Simulation summary

Compound  Symmetry  Method  Remark  Total spin moment per formula unit [μB]
Cs2AgSbBr6 double perovskite  No. 225  DFT-r2SCAN  -  0.00
ErV3O9  No. 15  r2SCAN+U  4f moments left out  0.00